| Formula | Space group | Functional | Remark | Result |
|---|---|---|---|---|
| ZrSe₃ | No. 63 | r2SCAN+rVV10 shifted to the HSE06 gap | - | calculated energy difference ΔE (absorption onset minus band gap) 0.67 eV; optical absorption edge at 10 μm⁻¹ (direct transitions only) 2.00 eV; linear absorption coefficient (direct transitions, 589 nm) 15 per μm; ideal PCE at 0.5 μm absorber thickness (direct transitions only) 17.6 % |
| CaLa₂H₈ | No. 71 | r2SCAN shifted to the HSE06 gap | - | calculated energy difference ΔE (absorption onset minus band gap) 0.82 eV; optical absorption edge at 10 μm⁻¹ (direct transitions only) 3.07 eV; linear absorption coefficient (direct transitions, 589 nm) 0.00 per μm; ideal PCE at 0.5 μm absorber thickness (direct transitions only) 4.2 % |
| AgNiF₅ | No. 15 | r2SCAN+U shifted to the HSE06 gap | - | calculated energy difference ΔE (absorption onset minus band gap) 0.01 eV; optical absorption edge at 10 μm⁻¹ (direct transitions only) 1.55 eV; linear absorption coefficient (direct transitions, 589 nm) 19 per μm; ideal PCE at 0.5 μm absorber thickness (direct transitions only) 31.9 % |
| Sr₂AgTcO₆ | No. 14 | r2SCAN shifted to the HSE06 gap | - | calculated energy difference ΔE (absorption onset minus band gap) 0.01 eV; optical absorption edge at 10 μm⁻¹ (direct transitions only) 1.60 eV; linear absorption coefficient (direct transitions, 589 nm) 41 per μm; ideal PCE at 0.5 μm absorber thickness (direct transitions only) 33.0 % |
| LiTlSnBr₆ | No. 163 | r2SCAN+rVV10 shifted to the HSE06 gap | - | calculated energy difference ΔE (absorption onset minus band gap) 0.16 eV; optical absorption edge at 10 μm⁻¹ (direct transitions only) 2.58 eV; linear absorption coefficient (direct transitions, 589 nm) 0.00 per μm; ideal PCE at 0.5 μm absorber thickness (direct transitions only) 14.0 % |
| Rb₂LaBiSe₄ | No. 10 | r2SCAN+rVV10 shifted to the HSE06 gap | - | calculated energy difference ΔE (absorption onset minus band gap) 0.31 eV; optical absorption edge at 10 μm⁻¹ (direct transitions only) 3.05 eV; linear absorption coefficient (direct transitions, 589 nm) 0.00 per μm; ideal PCE at 0.5 μm absorber thickness (direct transitions only) 8.5 % |
| Na2RuTeO6 | R3 | r2SCAN shifted to the HSE06 gap | - | calculated energy difference ΔE (absorption onset minus band gap) 0.10 eV; optical absorption edge at 10 μm⁻¹ (direct transitions only) 2.20 eV; linear absorption coefficient (direct transitions, 589 nm) 0.00 per μm; ideal PCE at 0.5 μm absorber thickness (direct transitions only) 15.5 % |
| Na₂Ag₃OsO₆ | No. 12 | r2SCAN shifted to the HSE06 gap | - | calculated energy difference ΔE (absorption onset minus band gap) 0.19 eV; optical absorption edge at 10 μm⁻¹ (direct transitions only) 1.48 eV; linear absorption coefficient (direct transitions, 589 nm) 28 per μm; ideal PCE at 0.5 μm absorber thickness (direct transitions only) 27.0 % |
| MoOCl₃ | No. 14 | r2SCAN+U+rVV10 shifted to the HSE06 gap | - | calculated energy difference ΔE (absorption onset minus band gap) 0.10 eV; optical absorption edge at 10 μm⁻¹ (direct transitions only) 3.69 eV; linear absorption coefficient (direct transitions, 589 nm) 0.00 per μm; ideal PCE at 0.5 μm absorber thickness (direct transitions only) 6.7 % |
| Sr₂Ti₁₃O₂₂ | No. 5 | r2SCAN+U shifted to the HSE06 gap | - | calculated energy difference ΔE (absorption onset minus band gap) 0.11 eV; optical absorption edge at 10 μm⁻¹ (direct transitions only) 1.88 eV; linear absorption coefficient (direct transitions, 589 nm) 31 per μm; ideal PCE at 0.5 μm absorber thickness (direct transitions only) 26.8 % |
| TlOH | No. 4 | r2SCAN+rVV10 shifted to the HSE06 gap | - | calculated energy difference ΔE (absorption onset minus band gap) 1.15 eV; optical absorption edge at 10 μm⁻¹ (direct transitions only) 3.02 eV; linear absorption coefficient (direct transitions, 589 nm) 0.00 per μm; ideal PCE at 0.5 μm absorber thickness (direct transitions only) 2.6 % |
| C₄H₁₂Cl₉NW₃ | No. 164 | r2SCAN+rVV10 shifted to the HSE06 gap | - | calculated energy difference ΔE (absorption onset minus band gap) 0.02 eV; optical absorption edge at 10 μm⁻¹ (direct transitions only) 2.57 eV; linear absorption coefficient (direct transitions, 589 nm) 0.38 per μm; ideal PCE at 0.5 μm absorber thickness (direct transitions only) 21.1 % |
| AgClF2 | P-1 | r2SCAN+rVV10 shifted to the HSE06 gap | - | calculated energy difference ΔE (absorption onset minus band gap) 0.06 eV; optical absorption edge at 10 μm⁻¹ (direct transitions only) 2.04 eV; ideal PCE at 0.5 μm absorber thickness (direct transitions only) 20.8 % |
| ZrS₂Br₁₂ | No. 166 | r2SCAN+rVV10 shifted to the HSE06 gap | - | calculated energy difference ΔE (absorption onset minus band gap) 0.20 eV; optical absorption edge at 10 μm⁻¹ (direct transitions only) 2.94 eV; linear absorption coefficient (direct transitions, 589 nm) 0.00 per μm; ideal PCE at 0.5 μm absorber thickness (direct transitions only) 7.1 % |
| OsO(PO₄) | No. 15 | r2SCAN shifted to the HSE06 gap | - | calculated energy difference ΔE (absorption onset minus band gap) 0.08 eV; optical absorption edge at 10 μm⁻¹ (direct transitions only) 2.08 eV; ideal PCE at 0.5 μm absorber thickness (direct transitions only) 22.0 % |
| RbAgSe₄ | No. 19 | r2SCAN+rVV10 shifted to the HSE06 gap | - | calculated energy difference ΔE (absorption onset minus band gap) 0.04 eV; optical absorption edge at 10 μm⁻¹ (direct transitions only) 2.18 eV; linear absorption coefficient (direct transitions, 589 nm) 3.9 per μm; ideal PCE at 0.5 μm absorber thickness (direct transitions only) 22.6 % |
| AgCrS₂ | No. 166 | r2SCAN shifted to the HSE06 gap | - | calculated energy difference ΔE (absorption onset minus band gap) 0.56 eV; optical absorption edge at 10 μm⁻¹ (direct transitions only) 2.76 eV; linear absorption coefficient (direct transitions, 589 nm) 0.00 per μm; ideal PCE at 0.5 μm absorber thickness (direct transitions only) 8.9 % |
| LiHoSe₂ | No. 166 | r2SCAN shifted to the HSE06 gap | 4f levels left out | calculated energy difference ΔE (absorption onset minus band gap) 1.28 eV; optical absorption edge at 10 μm⁻¹ (direct transitions only) 3.69 eV; linear absorption coefficient (direct transitions, 589 nm) 0.00 per μm; ideal PCE at 0.5 μm absorber thickness (direct transitions only) 0.4 % |
| Ba₂CuBr₆ | No. 14 | r2SCAN+rVV10 shifted to the HSE06 gap | - | calculated energy difference ΔE (absorption onset minus band gap) 0.20 eV; optical absorption edge at 10 μm⁻¹ (direct transitions only) 2.33 eV; linear absorption coefficient (direct transitions, 589 nm) 0.00 per μm; ideal PCE at 0.5 μm absorber thickness (direct transitions only) 13.2 % |
| RbNdSe₄ | No. 125 | r2SCAN+rVV10 shifted to the HSE06 gap | 4f levels left out | calculated energy difference ΔE (absorption onset minus band gap) 0.96 eV; optical absorption edge at 10 μm⁻¹ (direct transitions only) 2.74 eV; linear absorption coefficient (direct transitions, 589 nm) 0.00 per μm; ideal PCE at 0.5 μm absorber thickness (direct transitions only) 8.4 % |
| Rb₂AlPu₃O₁₂ | No. 166 | r2SCAN shifted to the HSE06 gap | - | calculated energy difference ΔE (absorption onset minus band gap) 0.03 eV; optical absorption edge at 10 μm⁻¹ (direct transitions only) 2.42 eV; linear absorption coefficient (direct transitions, 589 nm) 0.00 per μm; ideal PCE at 0.5 μm absorber thickness (direct transitions only) 14.4 % |
| (NH₄)₂ReI₆ | No. 128 | r2SCAN+rVV10 shifted to the HSE06 gap | - | calculated energy difference ΔE (absorption onset minus band gap) 0.08 eV; optical absorption edge at 10 μm⁻¹ (direct transitions only) 2.54 eV; linear absorption coefficient (direct transitions, 589 nm) 0.00 per μm; ideal PCE at 0.5 μm absorber thickness (direct transitions only) 16.9 % |
| Rb2HgPb | Cmcm | r2SCAN shifted to the HSE06 gap | - | calculated energy difference ΔE (absorption onset minus band gap) 0.19 eV; optical absorption edge at 10 μm⁻¹ (direct transitions only) 1.37 eV; linear absorption coefficient (direct transitions, 589 nm) 85 per μm; ideal PCE at 0.5 μm absorber thickness (direct transitions only) 11.9 % |
| CsCuS3 | C2/c | r2SCAN+rVV10 shifted to the HSE06 gap | - | calculated energy difference ΔE (absorption onset minus band gap) 0.28 eV; optical absorption edge at 10 μm⁻¹ (direct transitions only) 2.66 eV; linear absorption coefficient (direct transitions, 589 nm) 0.30 per μm; ideal PCE at 0.5 μm absorber thickness (direct transitions only) 16.5 % |
| CaNbO₃ | No. 2 | r2SCAN shifted to the HSE06 gap | - | calculated energy difference ΔE (absorption onset minus band gap) 0.07 eV; ideal PCE at 0.5 μm absorber thickness (direct transitions only) 23.2 % |
| FrFe₂Cl₆ | No. 5 | r2SCAN+U+rVV10 shifted to the HSE06 gap | - | calculated energy difference ΔE (absorption onset minus band gap) 0.86 eV; optical absorption edge at 10 μm⁻¹ (direct transitions only) 3.48 eV; linear absorption coefficient (direct transitions, 589 nm) 0.17 per μm; ideal PCE at 0.5 μm absorber thickness (direct transitions only) 8.9 % |
| TaHTe₂ | No. 160 | r2SCAN+rVV10 shifted to the HSE06 gap | - | calculated energy difference ΔE (absorption onset minus band gap) 0.48 eV; optical absorption edge at 10 μm⁻¹ (direct transitions only) 2.48 eV; linear absorption coefficient (direct transitions, 589 nm) 0.00 per μm; ideal PCE at 0.5 μm absorber thickness (direct transitions only) 12.0 % |
| Rb₂KNpS₄ | No. 10 | r2SCAN+rVV10 shifted to the HSE06 gap | - | calculated energy difference ΔE (absorption onset minus band gap) 0.49 eV; optical absorption edge at 10 μm⁻¹ (direct transitions only) 2.08 eV; ideal PCE at 0.5 μm absorber thickness (direct transitions only) 18.6 % |
| RbRe₃Br₁₀ | No. 12 | r2SCAN+rVV10 shifted to the HSE06 gap | - | calculated energy difference ΔE (absorption onset minus band gap) 0.02 eV; optical absorption edge at 10 μm⁻¹ (direct transitions only) 1.76 eV; linear absorption coefficient (direct transitions, 589 nm) 7.1 per μm; ideal PCE at 0.5 μm absorber thickness (direct transitions only) 30.9 % |
| Hg2InF8 | C2/m | r2SCAN+rVV10 shifted to the HSE06 gap | - | calculated energy difference ΔE (absorption onset minus band gap) 0.01 eV; optical absorption edge at 10 μm⁻¹ (direct transitions only) 0.85 eV; linear absorption coefficient (direct transitions, 589 nm) 4.6 per μm; ideal PCE at 0.5 μm absorber thickness (direct transitions only) 26.0 % |
| CaNbWO6 | Pc | r2SCAN+U shifted to the HSE06 gap | - | calculated energy difference ΔE (absorption onset minus band gap) 0.41 eV; optical absorption edge at 10 μm⁻¹ (direct transitions only) 1.65 eV; linear absorption coefficient (direct transitions, 589 nm) 14 per μm; ideal PCE at 0.5 μm absorber thickness (direct transitions only) 20.3 % |
| MnTi₂O₅ | No. 15 | r2SCAN+U shifted to the HSE06 gap | - | calculated energy difference ΔE (absorption onset minus band gap) 0.29 eV; optical absorption edge at 10 μm⁻¹ (direct transitions only) 3.10 eV; linear absorption coefficient (direct transitions, 589 nm) 0.00 per μm; ideal PCE at 0.5 μm absorber thickness (direct transitions only) 7.1 % |